Simulation summary

Calculations on monoclinic InGa3O6 (indium gallium oxide) in No. 8 with HSE06 yield a Ga–neighbour distance averaged over the 4 closest atoms of 1.897 Å.